Calculated properties

| Formula | Symmetry | Functional | Result |
|---|---|---|---|
| Li3In | #225 | r2SCAN+rVV10 | unit cell volume 290.2 Å³; number of formula units Z 4 |
| Mg2CuInS4 | #121 | optB88-vdW | unit cell volume (Z = 2) 363.5 Å³; volume per atom 22.72 Å³ |
| SrMgCu | #129 | r2SCAN+SOC | unit cell volume (6 atoms) 158.1 Å³; volume per atom 26.35 Å³ |
| Ge3Si | P-6m2 | GGA-PBEsol | unit cell volume 177.2 Å³; number of atoms in the cell 8 |
| Li2BaGeS4 | #121 | r²SCAN | unit cell volume 361.9 Å³; number of formula units Z 2 |
| LiSb2Te4 | R-3m | r2SCAN+rVV10 | unit cell volume (hexagonal axes) 626.4 Å³; number of atoms in the cell 21 |
| Co2TlSe2 | I4/mmm | GGA-PBEsol | unit cell volume (10 atoms) 188.2 Å³; volume per atom 18.82 Å³ |
| TiNb2N3 | #8 | PET-OMAD-S (machine-learned potential) | unit cell volume (Z = 2) 123.2 Å³ |
| CoCdZn4O6 | R3 | LDA | unit cell volume (hexagonal axes) 431.3 Å³; number of atoms in the cell 36; volume per atom 11.98 Å³ |
| Al3Ga3S6TeSe2 | #8 | HSE06 | unit cell volume (30 atoms) 714.2 Å³ |
| Ag4MnO3S | #1 | r2SCAN+rVV10 | unit cell volume 1069 Å³; number of formula units Z 8; volume per atom 14.85 Å³ |
| BaPbSr2Sn4O12 | #139 | MACE-MPA-0 (machine-learned potential) | unit cell volume (40 atoms) 562.5 Å³ |
| YTaN2 | P63/mmc | r2SCAN+SOC | unit cell volume (Z = 2) 96.38 Å³; volume per atom 12.05 Å³ |
| TiTe2 | #186 | r2SCAN+rVV10 | unit cell volume (Z = 2) 167.0 Å³; volume per atom 27.83 Å³ |
| NbMoRhAl | #99 | GGA-PBEsol | unit cell volume 60.65 Å³; number of atoms in the cell 4 |
| CaNiPdO4 | #74 | r2SCAN+U | unit cell volume 343.3 Å³; number of atoms in the cell 28 |